Computed values

LaSc4 [I4/mmm], +1.2% uniaxial strain along [001] by PBEsol -> V/N 26 A^3/atom
MoPt2-type CrNi₂ by HSE06 -> V/N 10 A^3/atom
TiNiRuIr [Pmmm] by r²SCAN -> V/N 13 A^3/atom
Ba₂VI₆ [P2₁/c] by r2SCAN+U+rVV10 -> V/N 39 A^3/atom